Formula & Symmetry & Theory & Result \\
\hline
orthorhombic CoCl$_{2}$ & Imma, #74 & r2SCAN+rVV10 & unit cell volume (Z = 8) 488.9 Å³ \\
Er3ReSi2 & P63/mcm & r²SCAN & cell volume (Z = 2) 276.6 Å³ \\
trigonal Ti$_{2}$ZrN$_{3}$ & P$\bar{3}$m1, #164 & GGA-PBE & unit cell volume 125.3 Å³; number of formula units Z 2 \\
epsilon-Cu3Sn & Pmmn & r²SCAN & conventional cell volume 112.2 Å³; number of formula units Z 2; volume per atom 14.03 Å³ \\
tetragonal MnCu$_{2}$ & I4/mmm, #139 & OFR2 & unit-cell volume 73.14 Å³; number of atoms in the cell 6; volume per atom 12.19 Å³ \\
orthorhombic MgZnO$_{2}$ & Pmn2$_{1}$, #31 & MACE-MPA-0 (machine-learned potential) & unit cell volume 196.5 Å³; number of formula units Z 4 \\
GeTiO3 & Amm2 & MACE-MPA-0 (machine-learned potential) & unit cell volume (Z = 2) 125.2 Å³; volume per atom 12.52 Å³ \\
hexagonal ScSe & P6$_{3}$/mmc, #194 & GGA-PBEsol & unit cell volume (Z = 2) 79.43 Å³ \\
tetragonal ScAgTi$_{2}$O$_{6}$ & I$\bar{4}$2m, #121 & r²SCAN & unit cell volume (Z = 2) 216.4 Å³; volume per atom 10.82 Å³ \\
hexagonal Ba$_{2}$PtCuSb$_{2}$ & P$\bar{6}$m2, #187 & GGA-PBEsol & volume of the conventional unit cell (Z = 1) 172.0 Å³ \\
wurtzite GaN & P63mc & MACE-MPA-0+D3(BJ) (machine-learned potential) & unit cell volume 45.64 Å³; number of formula units Z 2 \\
Bi2Te3-type In$_{2}$Te$_{3}$ & - & LDA & unit-cell volume (hexagonal axes, Z = 3) 440.1 Å³ \\
trigonal Ba$_{2}$Mg$_{3}$SnSb$_{3}$ & P$\bar{3}$m1, #164 & r²SCAN & unit cell volume (18 atoms) 595.1 Å³; volume per atom 33.06 Å³ \\
RbAuZn2 & R-3m & LDA & conventional cell volume (hexagonal axes) 303.5 Å³; number of formula units Z 3 \\
RhOF & P21 & r²SCAN & cell volume (12 atoms) 139.0 Å³ \\
tetragonal MgHgPbSiP$_{4}$ & I$\bar{4}$, #82 & GGA-PBEsol & volume of the conventional unit cell 374.5 Å³; number of formula units Z 2 \\
tetragonal Rh$_{2}$VSn & I4/mmm, #139 & GGA-PBE & cell volume V (Z = 2) 123.2 Å³ \\
monoclinic KF$_{2}$ & C2/m, #12 & r2SCAN+rVV10 & conventional cell volume 187.0 Å³; number of atoms in the cell 12; volume per atom 15.58 Å³ \\
cubic AuGeSb & P2$_{1}$3, #198 & r²SCAN & unit cell volume 267.0 Å³; number of atoms in the cell 12 \\
delafossite PdCoO$_{2}$ & - & GGA-PBEsol & unit cell volume (hexagonal axes) 120.9 Å³; number of formula units Z 3; volume per atom 10.07 Å³ \\
rhombohedral Al(NO$_{3}$)(SeO$_{3}$)·6H$_{2}$O & R3, #146 & r2SCAN+rVV10 & cell volume (hexagonal axes) 733.9 Å³; number of atoms in the cell 81; volume per atom 9.060 Å³ \\
orthorhombic Au$_{2}$TlGa$_{3}$ & Fmm2, #42 & GGA-PBE & cell volume 497.6 Å³; number of atoms in the cell 24 \\
tetragonal La$_{2}$O & P4/mmm, #123 & r²SCAN & unit cell volume 69.24 Å³; number of atoms in the cell 3 \\
Pt2Au3 & I4/mmm & GGA-PBEsol & cell volume V 161.6 Å³; number of formula units Z 2; volume per atom 16.16 Å³ \\
SrTb2O4 & Pnma & r²SCAN & cell volume 414.1 Å³; number of atoms in the cell 28 \\
hexagonal Ca$_{2}$Cu$_{9}$Au & P$\bar{6}$m2, #187 & r²SCAN & cell volume (12 atoms) 183.8 Å³; volume per atom 15.32 Å³ \\
cubic TaNi$_{3}$ & Pm$\bar{3}$m, #221 & GGA-PBEsol & unit-cell volume 48.05 Å³; number of atoms in the cell 4; volume per atom 12.01 Å³ \\
In2GaP3 & I-4m2 & mBEEF & conventional cell volume 287.1 Å³; number of atoms in the cell 12; volume per atom 23.92 Å³ \\
Ag7AuGe2Sb & Cm & GGA-PBEsol & volume of the unit cell 386.8 Å³; number of formula units Z 2 \\
monoclinic Ta$_{2}$Te$_{8}$ICl & C2, #5 & r2SCAN+D3(BJ) & cell volume V (24 atoms) 744.9 Å³ \\
Cr8Pt & I4/mmm & r2SCAN+rVV10 & volume of the unit cell 212.3 Å³; number of formula units Z 2 \\
Cu8Sn & I4/mmm & r²SCAN & unit-cell volume 226.5 Å³; number of atoms in the cell 18 \\